Simulation summary

Ti<sub>2</sub>Hf<sub>2</sub>N<sub>3</sub> [C2/m]; DFT (r2SCAN) (remark: metallic, and in good metals electrons carry most of the heat); ratio of bulk to shear moduli (K/G): 1.68; longitudinal sound velocity: 6.52 km/s; shear wave velocity: 3.76 km/s; v<sub>m</sub>: 4.17 km/s; Debye temperature (Θ<sub>D</sub>): 542 K; glass limit of κ<sub>lat</sub>: 1.5 W/(m K)
Sr6Ga2RuO12 [C2/m]; DFT (r2SCAN) (remark: without LO-TO splitting); highest-frequency Γ mode without LO–TO splitting: 755 1/cm